Calculated properties

Q: What does r²SCAN+rVV10 give for orthorhombic HfGeAs2 (Pmm2, No. 25)?
A: The unit cell volume (Z = 2) is 153.8 Å³.

Task: estimate the GGA-PBE result for hexagonal SrPd5 (P6/mmm, No. 191).
Answer: unit cell volume (Z = 1) 114.5 Å³

Q: What does GGA-PBE give for LiCuO (I4/mmm)?
A: The unit cell volume (Z = 8) is 281.3 Å³.

Q: What does r²SCAN+rVV10 give for tetragonal CoPt2Sn (P4/mmm, No. 123) (remark: not the ground state)?
A: The volume of the unit cell is 61.06 Å³ and the number of atoms in the cell is 4.

Q: What does MACE-MPA-0 (machine-learned potential) give for CsCa2InCl6 (R3)?
A: The volume of the unit cell (hexagonal axes) is 958.0 Å³, the number of atoms in the cell is 30 and the volume per atom is 31.93 Å³.

Q: What does r²SCAN give for GaAl3N3As (P3m1)?
A: The volume of the unit cell is 105.3 Å³ and the number of formula units Z is 1.

Q: What does r²SCAN give for YCu2P2 (P-3m1)?
A: The cell volume V (5 atoms) is 84.10 Å³.

Q: What does r²SCAN+D4 give for monoclinic BeMg2TeSeS (Cm, No. 8)?
A: The volume of the unit cell (Z = 4) is 569.2 Å³.

Q: What does r²SCAN give for orthorhombic IrPtB (Fddd, No. 70)?
A: The volume of the conventional unit cell (48 atoms) is 620.6 Å³ and the volume per atom is 12.93 Å³.

Q: What does rigid-ion Morse (force field) give for tetragonal SnGeO4 (I41md, No. 109)?
A: The unit cell volume is 256.5 Å³ and the number of formula units Z is 4.

Q: What does MS0 give for trigonal Pb3Hg2ZnS6 (P3m1, No. 156)?
A: The cell volume V is 347.5 Å³ and the number of formula units Z is 1.

Task: estimate the GGA-PBEsol result for orthorhombic Mn2Ga2AlIn (Amm2, No. 38).
Answer: cell volume V (12 atoms) 198.7 Å³

Task: estimate the GGA-PBEsol result for orthorhombic BaCoF4 (Cmc21, No. 36).
Answer: volume of the unit cell (Z = 4) 350.2 Å³ and volume per atom 14.59 Å³

Q: What does r²SCAN+rVV10 give for monoclinic Co3MnSe4 (Cm, No. 8)?
A: The unit cell volume is 349.0 Å³ and the number of formula units Z is 2.

Q: What does r²SCAN give for rhombohedral Na2Ga11O17 (R-3m, No. 166)?
A: The unit cell volume (hexagonal axes) is 1045 Å³, the number of formula units Z is 3 and the volume per atom is 11.61 Å³.

Task: estimate the LDA result for rhombohedral Sc4CoPd2Zn (R-3m, No. 166).
Answer: unit cell volume (hexagonal axes, Z = 3) 389.9 Å³